MgGa2Se4 (P-42m, No. 111)
functional: HSE06
ΔE_f: -0.9 eV atom⁻¹

YNiC2 (Amm2, No. 38)
functional: HSE06
ΔE_f: -0.4 eV atom⁻¹